DFT-r2SCAN run on monoclinic Pd4Pt2Cu3 in C2/m finished: absorption of a small sphere in water (400 to 700 nm) = 17 μm²/μm³, absorption of a small sphere in water (700 to 1350 nm) = 3.7 μm²/μm³
r2SCAN+U run on erythrosiderite (K2FeCl5·H2O) finished: mean Bader charge (K) = 0.88 e, mean Bader charge (Fe) = 1.75 e, mean Bader charge (O) = -1.25 e, mean Bader charge (H) = 0.63 e, mean Bader charge (Cl) = -0.70 e
DFT-r2SCAN run on hexagonal Hf3NiPt2Zn3 in P-62m finished: field gradient Vzz (Ni) = 1.39 ×10²¹ V/m², field gradient's asymmetry (Ni) = 0.00
DFT-r2SCAN run on orthorhombic Bi2InS4 in Pbam finished: calculated band gap = 0.0 eV
PBEsol+DMFT run on tetragonal Cu2InCoSe4 in I-42m finished: largest lasting moment of a d shell in the paramagnet = 1.875 μB, largest instantaneous moment of a d shell = 2.112 μB
r2SCAN+U+rVV10 shifted to the HSE06 gap run on KCrSn2Br8 in P-1 finished: refractive index at 589 nm (at 39° from b) = 2.20, refractive index at 589 nm (at 18° from c) = 2.25, refractive index at 589 nm (at 51° from b) = 2.32
DFT-PBEsol run on tetragonal K2Li2SSe in P4mm finished: lowest optical phonon at the zone centre (negative if imaginary) = 99.79 cm⁻¹, mean lattice thermal conductivity at 300 K = 2.656 W/(m K), lattice thermal conductivity across the c axis at 300 K = 3.196 W/(m K), lattice thermal conductivity along the c axis at 300 K = 1.578 W/(m K), mean lattice thermal conductivity at 300 K with a single isotope of each element = 2.709 W/(m K)
DFT-r2SCAN run on YZn2Al3 in C2/m finished: wavelength (dip in reflectance) = 630 nm, reflectance (dip in reflectance) = 65 %